Simulation summary

At the r2SCAN level, La3AsS3 (R3c) shows a total magnetic moment per atom of 0.0 μB per atom.
According to r2SCAN+rVV10, cotunnite-type strontium hydride (Pnma) has a total magnetic moment per atom of 0.0 μB per atom.
According to r2SCAN, HfCo4Sn (F-43m) has a total magnetic moment per atom of 1.0 μB per atom.
At the r2SCAN level, SrLaMn2O6 (half-doped LSMO) (I4/mmm) shows a total magnetic moment per atom of 0.7 μB per atom.
At the B3LYP level, LaAgMo2O8 (silver lanthanum molybdate) (I-4) shows a total magnetic moment per atom of 0.0 μB per atom.
According to r2SCAN, KBaMn4As4 (P4/mmm) has a total magnetic moment per atom of 0.0 μB per atom.
According to PBE, Hf2SnS5 (P3m1) has a total magnetic moment per atom of 0.0 μB per atom.
According to r2SCAN, Ca2AsF (Pmmn) has a total magnetic moment per atom of 0.0 μB per atom.
According to r2SCAN+rVV10, CdSO4 (cadmium sulfate) (Cmcm) has a total magnetic moment per atom of 0.0 μB per atom.
According to r2SCAN+D4, BiRhS (P213) has a total magnetic moment per atom of 0.0 μB per atom.
At the PBE0 level, CuMn2Sn2O6(OH)4 (P21/c) shows a total magnetic moment per atom of 0.0 μB per atom.
According to r2SCAN+rVV10, BiNbO4 (bismuth niobate) (I41/amd) has a total magnetic moment per atom of 0.0 μB per atom.
At the HSE06+D3 level, UO2(SeO3) (uranyl selenite) (P21/m) shows a total magnetic moment per atom of 0.0 μB per atom.
At the r2SCAN level, LuAu (Pnma) shows a total magnetic moment per atom of 0.0 μB per atom.
According to r2SCAN+rVV10, RbPaS3 (P63/mmc) has a total magnetic moment per atom of 0.0 μB per atom.
According to r2SCAN, La2Cd7Bi7 (Cm) has a total magnetic moment per atom of 0.0 μB per atom.
At the r2SCAN level, LaBeSi3 (I4mm) shows a total magnetic moment per atom of 0.0 μB per atom.
At the r2SCAN+rVV10 level, Ba2AgSb (Fm-3m) shows a total magnetic moment per atom of 0.0 μB per atom.
At the r2SCAN+U level, Li6NiCo2O6F3 (P21/c) shows a total magnetic moment per atom of 0.0 μB per atom.
At the PBE level, Ag2Se (silver selenide) (R32) shows a total magnetic moment per atom of 0.0 μB per atom.
At the PBE level, Sc3BSb (Pm-3m) shows a total magnetic moment per atom of 0.0 μB per atom.
At the r2SCAN+rVV10 level, V2RuBeP2 (P-4m2) shows a total magnetic moment per atom of 0.0 μB per atom.
According to HSE06, Li5CaMgBi3 (Cm) has a total magnetic moment per atom of 0.0 μB per atom.
At the PBE level, KCuZnTe2 (I-4m2) shows a total magnetic moment per atom of 0.0 μB per atom.
At the r2SCAN level, TlPbLaF6 (P-6) shows a total magnetic moment per atom of 0.0 μB per atom.
At the r2SCAN level, GdHSe (P-6m2) shows a total magnetic moment per atom of 0.0 μB per atom.
At the r2SCAN level, TaMoBeB (Amm2) shows a total magnetic moment per atom of 0.0 μB per atom.
At the r2SCAN level, Ba2HfNbN4 (P4mm) shows a total magnetic moment per atom of 0.0 μB per atom.
At the r2SCAN+U level, Ra3BiMnF5 (P4/nmm) shows a total magnetic moment per atom of 0.0 μB per atom.
At the r2SCAN level, Mo2Tc3N3 (P-6m2) shows a total magnetic moment per atom of 0.0 μB per atom.
According to r2SCAN+rVV10, Al2SbP (I-42d) has a total magnetic moment per atom of 0.0 μB per atom.
At the r2SCAN+rVV10 level, Nb2AlC (R-3m) shows a total magnetic moment per atom of 0.0 μB per atom.